{"compound": "BaCa4Mg", "space_group": "P4/mmm", "method": "r²SCAN+SOC", "volume [Å³/atom]": 42.8}